Computed values

Q: What does DFT-r2SCAN give for AuMn5S8 (space group No. 216)?
A: The ΔE_hull is 34 meV atom⁻¹, the cohesive energy (E_coh) is 3.89 eV atom⁻¹, the N(EF) is 0.45 per eV per atom, the bare Sommerfeld coefficient is 15.0 mJ/(mol K²), the density ρ is 4.61 g cm⁻³ and the E_form (SOC) is -0.800 eV atom⁻¹.

Task: estimate the PBEsol+DMFT result for the Co6ScTi5 (001) surface (space group No. 71) (6.3 Å film).
Answer: Sommerfeld coefficient γ 34.25 mJ/(mol K²)

Q: What does harmonic phonons (r²SCAN+U, with PBEsol+U's Born charges) give for B4NiO7 (space group No. 63)?
A: The r2SCAN+U top-to-bottom frequency ratio of the first phonon gap (1 if gapless) is 1, the vibrational zero-point energy at the r2SCAN+U level is 123.2 meV atom⁻¹, the vibrational contribution to the entropy at T = 298 K from r2SCAN with a Hubbard U correction is 100 J/(mol K) and the harmonic isochoric heat capacity at 298 K from r2SCAN with a Hubbard U correction is 148 J/(mol K).

Q: What does DFT-r2SCAN give for zircon-type BO4Ta?
A: The constant-volume heat capacity at 50 K is 6.0 J/(mol K), the constant-volume heat capacity at 100 K is 24.6 J/(mol K), the constant-volume heat capacity at 200 K is 61.2 J/(mol K), the constant-volume heat capacity at 298 K is 88.8 J/(mol K), the constant-volume heat capacity at 600 K is 127.2 J/(mol K) and the constant-volume heat capacity at 1000 K is 140.4 J/(mol K).

Q: What does DFT-r2SCAN give for MgNi4Si2 (space group No. 140)?
A: The ΔE_hull is 85 meV atom⁻¹, the cohesive energy (E_coh) is 4.68 eV atom⁻¹, the N(EF) is 0.45 per eV per atom, the bare Sommerfeld coefficient is 7.42 mJ/(mol K²) and the density ρ is 6.01 g cm⁻³.

Q: What does r²SCAN+rVV10 give for AgBaSSe2Y (space group No. 63)?
A: The vibrational entropy S_vib at T = 50 K is 33.6 J/(mol K), the vibrational entropy S_vib at T = 100 K is 93.0 J/(mol K), the vibrational entropy S_vib at T = 200 K is 179.4 J/(mol K), the vibrational entropy S_vib at T = 298 K is 235.8 J/(mol K), the vibrational entropy S_vib at T = 600 K is 337.8 J/(mol K) and the vibrational entropy S_vib at T = 1000 K is 414.0 J/(mol K).

Q: What does PBEsol+DMFT give for ScCo3B2 (space group P6/mmm)?
A: The Sommerfeld coefficient γ is 8.232 mJ/(mol K²).

Task: estimate the DFT-r2SCAN result for Co9ScTi2 (space group No. 166).
Answer: ΔE_hull 40 meV atom⁻¹, cohesive energy (E_coh) 4.83 eV atom⁻¹, N(EF) 0.97 per eV per atom, bare Sommerfeld coefficient 27.4 mJ/(mol K²) and density ρ 7.38 g cm⁻³

Task: estimate the PBEsol+DMFT result for Co2Pt3NiCu2 (space group P-1).
Answer: Sommerfeld coefficient γ 162.64 mJ/(mol K²)

Q: What does DFT-r2SCAN give for CaH2 (space group Fm-3m)?
A: The wavenumber of the lowest-lying optical phonon at the Brillouin zone centre (negative if imaginary) is 687.1 cm⁻¹, the mean linear thermal expansivity at 300 K is 13.29 ppm/K, the macroscopic Grüneisen parameter at 300 K is 1.149, the heat capacity at constant pressure (300 K) is 38.64 J/(mol K) and the entropy S at T = 298.15 K is 35.46 J/(mol K).
In experiments on CaH2 (Pnma), the heat capacity is 41 J/(mol K) (298.15 K) and the standard entropy is 42 J/(mol K) (298.15 K).

Q: What does PBEsol+DMFT give for IrTiZn2 (space group No. 216)?
A: The Sommerfeld coefficient γ is 8.024 mJ/(mol K²).

Q: What does PBEsol+DMFT give for Au2Ni5Rh4 (space group No. 2) (on the lattice of Co2Rh4Ni5)?
A: The Sommerfeld coefficient γ is 62.24 mJ/(mol K²).